Task: estimate the DFT-PBE result for Ge$_{Sb}$ in Ga$_4$PAs$_2$Sb in R3m, #160 (on 1 of 4 sublattice sites) (remark: doubtful: it includes the strain energy of another functional's geometry).
Answer: substitutional energy 0.2 eV

Q: What does DFT-r2SCAN give for body-centered cubic vanadium metal?
A: The DOS near E$_F$ (about ±0.4 eV) is 1.579 states/eV per atom.